| Formula | Symmetry | Case | Method | Remark | Result | experiment |
|---|---|---|---|---|---|---|
| orthorhombic In2Se3 (indium sesquiselenide) | Fddd | - | r2SCAN+rVV10 | - | mass density 5.99 g cm⁻³; cohesive energy 3.33 eV per atom | In2Se3 (hexagonal): density = 5.8 g/cm³ (298 K); In2Se3 (phase not stated): cohesive energy = 3.05 eV per atom (heats of formation) |
| monoclinic Sr2Li2HfSe5 | C2/m | - | r2SCAN meta-GGA | - | mean atomic volume 25 A^3/atom | - |
| C10H8I2N2Pt | C2/c | - | optB88-vdW | doubtful | effective mass of electrons 2.83 m₀ | - |
| rhombohedral VSn2S3Se3 | R3 | (0001) biaxial strain, ε = +2.4% | r2SCAN+D3(BJ) | without LO-TO splitting | maximum zone-center phonon frequency (no LO-TO splitting) 346 cm⁻¹ | - |